{"compound": "ScPd8Te2", "space_group": "#71", "method": "r2SCAN", "worst-axis resistivity scaling figure of merit ρ_0 × λ [×10⁻¹⁶ Ω m²]": 24.0}
{"compound": "CsSrFeF6", "space_group": "#74", "method": "r2SCAN+U", "avg. Bader vol. (Cs) [Å^3]": 36.7, "avg. Bader vol. (Sr) [Å^3]": 17.1, "avg. Bader vol. (Fe) [Å^3]": 7.2, "avg. Bader vol. (F) [Å^3]": 16.3}
{"compound": "Ge0.9375Sn0.0625/MgS0.75Se0.125Te0.125 on In0.3125Ga0.6875As(110)", "method": "HSE06 + SOC", "remark": "this method failed a lab check: barrier for electrons", "CBO (MgS0.75Se0.125Te0.125 relative to Ge0.9375Sn0.0625) [eV]": 0.745}
{"compound": "Li2O2", "space_group": "#12", "system": "sulfur substitutional on oxygen", "method": "r2SCAN with HSE06 band edges", "remark": "further charges may be stable", "no. of unpaired e⁻ (charge +1)": 1, "no. of unpaired e⁻ (charge 0)": 0.00}
{"compound": "Ti9SnO20", "space_group": "#12", "system": "p-type carriers", "method": "HSE06 + SOC", "thermopower S with 1e+18 carriers/cm³ at 900 K [uV/K]": 706, "thermopower S with 1e+19 carriers/cm³ at 900 K [uV/K]": 508, "thermopower S with 1e+20 carriers/cm³ at 900 K [uV/K]": 311, "thermopower S with 1e+21 carriers/cm³ at 900 K [uV/K]": 127}
{"compound": "AgP2", "space_group": "P21/c", "system": "+2% biaxial strain in the (100) plane, other dimensions held", "method": "r2SCAN", "computed E_gap [eV]": 0.8}
{"compound": "FrIn4Br5", "space_group": "#12", "method": "r2SCAN+rVV10", "computed smallest valence-to-conduction band separation at the same k-point [eV]": 2.07, "computed band-gap energy (incl. SOC) [eV]": 1.92, "computed smallest direct gap including spin–orbit coupling (SOC) [eV]": 2.04}
{"compound": "Mn4FeGa5", "space_group": "P4/mmm", "system": "(101) surface", "method": "r2SCAN", "work function φ [eV]": 4.1}